PbGe [P63mc] by DFT-PBEsol => unit cell volume (8 atoms) 252.4 Å³, volume per atom 31.54 Å³
AgHF2 [R-3m] by DFT-PBEsol => unit cell volume (hexagonal axes) 167.1 Å³, number of formula units Z 3
tetragonal RuPt [P4/mmm, tetragonal] by DFT-PBEsol => unit cell volume (2 atoms) 28.24 Å³
HgIn2Se4 [I-4] by r2SCAN+D4 => unit cell volume (Z = 2) 404.2 Å³
Mg2MoSe3 [P1] by r2SCAN+rVV10 => unit cell volume (Z = 12) 1459 Å³
rhombohedral BaMgAu2 [R-3m, rhombohedral] by r2SCAN+rVV10+SOC => unit cell volume (hexagonal axes) 314.9 Å³, number of formula units Z 3
monoclinic La6Sb3Se2S [C2/m, monoclinic] by DFT-PBEsol => unit cell volume (24 atoms) 724.7 Å³
hexagonal TaAg5 [P-62m, hexagonal] by DFT-PBEsol => unit cell volume (Z = 1) 99.72 Å³
Mg2PbO4 [Fd-3m] by DFT-PBE => unit cell volume (56 atoms) 690.8 Å³
trigonal Zr2CuAsP [P3m1, trigonal] by DFT-PBEsol => unit cell volume (Z = 2) 168.0 Å³
perovskite lanthanum vanadium trioxide [Pnma, orthorhombic] by r2SCAN+U => unit cell volume (20 atoms) 243.2 Å³, volume per atom 12.16 Å³
ThSc2Mg [P4/mmm] by DFT-r2SCAN => unit cell volume (4 atoms) 103.2 Å³
Sr2RuAgN [P4/mmm] by HSE03 => unit cell volume 112.7 Å³, number of formula units Z 1, volume per atom 22.55 Å³
rhombohedral Ba3TaNbO8 [R3m, rhombohedral] by DFT-PBE => unit cell volume (hexagonal axes, Z = 3) 702.6 Å³
trigonal CsSrSbBr6 [P312, trigonal] by DFT-PBEsol => unit cell volume 387.4 Å³, number of formula units Z 1, volume per atom 43.05 Å³
orthorhombic SiPCl [Pmn21, orthorhombic] by r2SCAN+rVV10 => unit cell volume 136.0 Å³, number of formula units Z 2